Computed values

Task: estimate the PBE result for TmPt₃B (I4mm).
Answer: cell volume V 158.7 Å³ and number of atoms in the cell 10

Q: What does PBEsol give for FeCo2Ni4 (R-3m)?
A: The unit cell volume (hexagonal axes) is 220.0 Å³ and the number of atoms in the cell is 21.